Simulation summary

We ran r2SCAN+rVV10 on RbCeGeS4 [P21/m] and found that its first-neighbor distance r(Ge–S) is 2.19 Å, its first-neighbor distance r(Ce–S) is 2.87 Å and its first-neighbor distance r(Rb–S) is 3.32 Å.

We ran r2SCAN+rVV10 on KLa2CuS4 [Cmcm] and found that its first-neighbor distance r(Cu–S) is 2.33 Å, its first-neighbor distance r(La–S) is 2.80 Å and its first-neighbor distance r(K–S) is 3.24 Å.

When PdPtZn₂ [Fm3̄m] is calculated with r2SCAN, the first-neighbor distance r(Pd–Zn) is 2.63 Å and the first-neighbor distance r(Pt–Zn) is 2.63 Å.

We ran r2SCAN+rVV10 on FrTiTe₂ [C2/c] and found that its first-neighbor distance r(Ti–Te) is 2.67 Å and its first-neighbor distance r(Fr–Te) is 3.98 Å.

When FeOF [Pmn2₁] is calculated with r2SCAN+U, the first-neighbor distance r(Fe–O) is 1.88 Å and the first-neighbor distance r(Fe–F) is 2.11 Å.

When Ti₆CuAl₃ [P2₁/m] is calculated with r2SCAN, the first-neighbor distance r(Ti–Cu) is 2.64 Å and the first-neighbor distance r(Ti–Al) is 2.76 Å.

When CoRh₉Pt₂ [P4/mmm] is calculated with r2SCAN, the first-neighbor distance r(Co–Rh) is 2.64 Å, the Rh–Rh nearest-neighbor distance is 2.64 Å and the first-neighbor distance r(Rh–Pt) is 2.70 Å.

When K₂Cu₂OsO₆ [R3̄m] is calculated with r2SCAN, the first-neighbor distance r(Cu–O) is 1.84 Å, the first-neighbor distance r(Os–O) is 1.88 Å and the first-neighbor distance r(K–O) is 2.78 Å.

When MnPd₃Al [Cmcm] is calculated with r2SCAN, the first-neighbor distance r(Pd–Al) is 2.56 Å and the first-neighbor distance r(Mn–Pd) is 2.59 Å.

When Rb₃LaAs₂O₆ [P3̄m1] is calculated with r2SCAN, the first-neighbor distance r(As–O) is 1.77 Å, the first-neighbor distance r(La–O) is 2.40 Å and the first-neighbor distance r(Rb–O) is 3.02 Å.

We ran r2SCAN+U on Ni₅O₈ [C2/m] and found that its first-neighbor distance r(Ni–O) is 1.83 Å.

When TlPb₂AlF₈ [P1̄] is calculated with r2SCAN, the first-neighbor distance r(Al–F) is 1.80 Å, the first-neighbor distance r(Pb–F) is 2.30 Å and the first-neighbor distance r(Tl–F) is 2.65 Å.

When CaRhSn [P4/nmm] is calculated with r2SCAN+rVV10, the first-neighbor distance r(Rh–Sn) is 2.66 Å and the first-neighbor distance r(Ca–Rh) is 3.10 Å.

When Nd₂GdAuO₆ [P1̄] is calculated with r2SCAN, the first-neighbor distance r(Au–O) is 2.00 Å, the first-neighbor distance r(Nd–O) is 2.32 Å and the first-neighbor distance r(Gd–O) is 2.33 Å.

We ran r2SCAN on Ba₈Au₅F [I4̄] and found that its first-neighbor distance r(Ba–F) is 2.79 Å and its first-neighbor distance r(Ba–Au) is 3.15 Å.

We ran r2SCAN+rVV10 on CsPaSe₂ [P2₁/m] and found that its first-neighbor distance r(Pa–Se) is 2.93 Å and its first-neighbor distance r(Cs–Se) is 3.50 Å.

We ran r2SCAN on Y₇Te [Cmcm] and found that its first-neighbor distance r(Y–Te) is 3.16 Å and its Y–Y nearest-neighbor distance is 3.42 Å.

When Sc2CoSn2 [C2/m] is calculated with r2SCAN, the first-neighbor distance r(Co–Sn) is 2.51 Å and the first-neighbor distance r(Sc–Co) is 2.78 Å.

When K₂Cd₂TeSe₂ [C2/m] is calculated with r2SCAN+rVV10, the first-neighbor distance r(Cd–Se) is 2.69 Å, the first-neighbor distance r(Cd–Te) is 2.76 Å and the first-neighbor distance r(K–Se) is 3.42 Å.

We ran r2SCAN+rVV10 on KCuThSeS₂ [Cmcm] and found that its first-neighbor distance r(Cu–S) is 2.31 Å, its first-neighbor distance r(Cu–Se) is 2.52 Å, its first-neighbor distance r(Th–S) is 2.78 Å and its first-neighbor distance r(K–Se) is 3.25 Å.

We ran r2SCAN+rVV10 on Cs₂NiFeS₄ [Fddd] and found that its first-neighbor distance r(Ni–S) is 2.20 Å, its first-neighbor distance r(Fe–S) is 2.21 Å and its first-neighbor distance r(Cs–S) is 3.54 Å.

When YScSe₃ [R3c] is calculated with r2SCAN+rVV10, the first-neighbor distance r(Sc–Se) is 2.67 Å and the first-neighbor distance r(Y–Se) is 2.82 Å.

We ran r2SCAN on Sc₂Mg₂Ag₃ [R3̄m] and found that its first-neighbor distance r(Mg–Ag) is 2.69 Å and its first-neighbor distance r(Sc–Ag) is 2.82 Å.

We ran r2SCAN on Sr₄AuGa₃ [Pmm2] and found that its first-neighbor distance r(Au–Ga) is 2.59 Å, its Ga–Ga nearest-neighbor distance is 2.61 Å, its first-neighbor distance r(Sr–Ga) is 3.31 Å and its first-neighbor distance r(Sr–Au) is 3.33 Å.